First-principles data

Mn3CuF8 (P2/m) / SevenNet-l3i5 (machine-learned potential) / unit cell volume (12 atoms) 157.6 Å³
Co4Ti3Ge2Si (#156) / r2SCAN / unit cell volume 133.4 Å³ / number of formula units Z 1
cubic Laves phase Ni2Ca / LDA / unit cell volume 337.0 Å³ / number of formula units Z 8 / volume per atom 14.04 Å³
Ir2SrP2 (#139) / optB86b-vdW / unit cell volume (Z = 2) 185.4 Å³
SnPdNi5Sr2 (#8) / r2SCAN / unit cell volume 315.1 Å³ / number of formula units Z 2 / volume per atom 17.50 Å³
AlAsO4 (I-4) / r2SCAN / unit cell volume (12 atoms) 195.6 Å³ / volume per atom 16.30 Å³
LaAgTe2 (#113) / r2SCAN / unit cell volume (8 atoms) 270.0 Å³ / volume per atom 33.75 Å³
Mg2Br3I (#187) / PET-MAD-S 1.6 (machine-learned potential) / unit cell volume 197.9 Å³ / number of formula units Z 1
Pb3Sn2Si3 (#156) / PBE / unit cell volume 256.8 Å³ / number of formula units Z 1
niobium monoxide (#221) / PET-OMAD-S (machine-learned potential) / unit cell volume (Z = 3) 73.73 Å³
Sn7Al5Ti18N9 (#1) / r2SCAN / unit cell volume 560.4 Å³ / number of atoms in the cell 39
cuprite (copper(I) oxide) / r2SCAN / unit cell volume 77.18 Å³ / number of atoms in the cell 6 / volume per atom 12.86 Å³
Zr2HfSe3Te3 (#156) / r²SCAN+rVV10 / unit cell volume 253.2 Å³ / number of atoms in the cell 9
LaAlSe3 (R-3c) / PBEsol / unit cell volume (hexagonal axes, Z = 6) 698.4 Å³
LuGaO3 (#160) / r2SCAN / unit cell volume (hexagonal axes) 191.5 Å³ / number of formula units Z 3 / volume per atom 12.76 Å³
HgZnSe2 (P3m1) / PET-OMAD-S (machine-learned potential) / unit cell volume 407.3 Å³ / number of formula units Z 4